DFT results

At the r²SCAN+rVV10 level, BiSe6Sn3 in No. 11 shows an elastic stiffness constant C46 of 9.2 GPa.
According to r²SCAN+rVV10, GaTe in No. 12 has an elastic stiffness constant C11 of 52.5 GPa, an elastic stiffness constant C12 of 10.4 GPa, an elastic stiffness constant C13 of 18.4 GPa, an elastic stiffness constant C22 of 68.6 GPa, an elastic stiffness constant C23 of 6.5 GPa and an elastic stiffness constant C33 of 15.9 GPa.
At the r2SCAN level, B19 MoRh shows an elastic stiffness constant C44 of 118 GPa, an elastic stiffness constant C55 of 101 GPa and an elastic stiffness constant C66 of 138 GPa.
According to r2SCAN, Ag3O8PtRh3 in No. 12 has an elastic stiffness constant C46 of 2.1 GPa.
According to r2SCAN, BC4KO8 in No. 63 has an elastic stiffness constant C44 of 7.4 GPa, an elastic stiffness constant C55 of 2.0 GPa and an elastic stiffness constant C66 of 3.5 GPa.
According to r2SCAN, Ga7GeSr2 in No. 115 has an elastic stiffness constant C11 of 75.4 GPa, an elastic stiffness constant C12 of 60.2 GPa, an elastic stiffness constant C13 of 34.9 GPa, an elastic stiffness constant C33 of 114 GPa, an elastic stiffness constant C44 of 43.9 GPa and an elastic stiffness constant C66 of 28.6 GPa.
According to r2SCAN, Ba3Ca4Sr2 in No. 12 has an elastic stiffness constant C44 of 6.9 GPa, an elastic stiffness constant C55 of 5.2 GPa, an elastic stiffness constant C66 of 7.4 GPa, an elastic stiffness constant C15 of -2.8 GPa, an elastic stiffness constant C25 of 2.7 GPa and an elastic stiffness constant C35 of 1.6 GPa.
At the r2SCAN level, BaSrAgZn in Amm2 shows an elastic stiffness constant C11 of 41.9 GPa, an elastic stiffness constant C12 of 20.6 GPa, an elastic stiffness constant C13 of 19.0 GPa, an elastic stiffness constant C22 of 33.5 GPa, an elastic stiffness constant C23 of 18.3 GPa and an elastic stiffness constant C33 of 23.6 GPa.
According to r2SCAN, CuEr2KSe4 in No. 63 has an elastic stiffness constant C11 of 111 GPa, an elastic stiffness constant C12 of 31.1 GPa, an elastic stiffness constant C13 of 24.3 GPa, an elastic stiffness constant C22 of 75.2 GPa, an elastic stiffness constant C23 of 34.7 GPa and an elastic stiffness constant C33 of 94.8 GPa.
According to r2SCAN, F7GeY in No. 14 has an elastic stiffness constant C44 of 66.2 GPa, an elastic stiffness constant C55 of 54.5 GPa, an elastic stiffness constant C66 of 49.2 GPa, an elastic stiffness constant C15 of 19.3 GPa, an elastic stiffness constant C25 of -19.7 GPa and an elastic stiffness constant C35 of 2.8 GPa.
According to r²SCAN+rVV10, Ag2Se4SiSr in No. 23 has an elastic stiffness constant C11 of 102 GPa, an elastic stiffness constant C12 of 47.1 GPa, an elastic stiffness constant C13 of 37.2 GPa, an elastic stiffness constant C22 of 55.6 GPa, an elastic stiffness constant C23 of 32.2 GPa and an elastic stiffness constant C33 of 55.0 GPa.
At the r2SCAN level, AgCoCuLa2 in No. 11 shows an elastic stiffness constant C46 of 3.7 GPa.
At the r2SCAN level, Bi3O12Sr5 in No. 2 shows an elastic stiffness constant C45 of -1.8 GPa, an elastic stiffness constant C46 of -2.5 GPa and an elastic stiffness constant C56 of 1.9 GPa.
At the r2SCAN level, Ca4GeS5 in I4 shows an elastic stiffness constant C16 of -12.3 GPa.
At the r²SCAN+U level, F9O3V4 in No. 1 shows an elastic stiffness constant C44 of 66.9 GPa, an elastic stiffness constant C55 of 74.8 GPa, an elastic stiffness constant C66 of 44.2 GPa, an elastic stiffness constant C14 of 38.9 GPa, an elastic stiffness constant C15 of -1.1 GPa and an elastic stiffness constant C16 of 1.0 GPa.
According to r2SCAN, Cu2O6RhSe in No. 15 has an elastic stiffness constant C46 of 2.3 GPa.
According to r²SCAN+rVV10, CuGaP2Cl4 in Ccce has an elastic stiffness constant C44 of 6.8 GPa, an elastic stiffness constant C55 of 11.5 GPa and an elastic stiffness constant C66 of 4.1 GPa.
At the r2SCAN level, ZrTa2Ru in Immm shows an elastic stiffness constant C44 of 95.5 GPa, an elastic stiffness constant C55 of 75.2 GPa and an elastic stiffness constant C66 of 79.9 GPa.
According to r2SCAN, Ni2RuPtAl4 in R-3m (remark: elastically unstable) has an elastic stiffness constant C11 of 301 GPa, an elastic stiffness constant C12 of 163 GPa, an elastic stiffness constant C13 of 118 GPa, an elastic stiffness constant C33 of 317 GPa, an elastic stiffness constant C44 of 11.8 GPa and an elastic stiffness constant C14 of -70.4 GPa.
According to r2SCAN, BiGaHf2Pd2 in No. 122 has an elastic stiffness constant C11 of 182 GPa, an elastic stiffness constant C12 of 102 GPa, an elastic stiffness constant C13 of 99.3 GPa, an elastic stiffness constant C33 of 182 GPa, an elastic stiffness constant C44 of 65.9 GPa and an elastic stiffness constant C66 of 66.2 GPa.
According to r2SCAN, GeLiZn in No. 187 has an elastic stiffness constant C11 of 136 GPa, an elastic stiffness constant C12 of 55.8 GPa, an elastic stiffness constant C13 of 12.2 GPa, an elastic stiffness constant C33 of 112 GPa and an elastic stiffness constant C44 of 29.8 GPa.
At the r2SCAN level, CuGe4Hf4 in No. 12 shows an elastic stiffness constant C44 of 104 GPa, an elastic stiffness constant C55 of 58.7 GPa, an elastic stiffness constant C66 of 78.4 GPa, an elastic stiffness constant C15 of -2.2 GPa, an elastic stiffness constant C25 of -2.2 GPa and an elastic stiffness constant C35 of 22.2 GPa.
At the r2SCAN level, ordered YTe0.25Se0.25S0.5 in No. 10 shows an elastic stiffness constant C44 of 63.6 GPa, an elastic stiffness constant C55 of 64.0 GPa, an elastic stiffness constant C66 of 42.3 GPa, an elastic stiffness constant C15 of -28.2 GPa, an elastic stiffness constant C25 of 28.0 GPa and an elastic stiffness constant C35 of 0.7 GPa.
According to r²SCAN+rVV10, CuInSe4Si in No. 82 has an elastic stiffness constant C11 of 62.9 GPa, an elastic stiffness constant C12 of 23.3 GPa, an elastic stiffness constant C13 of 37.6 GPa, an elastic stiffness constant C33 of 59.0 GPa, an elastic stiffness constant C44 of 32.9 GPa and an elastic stiffness constant C66 of 22.1 GPa.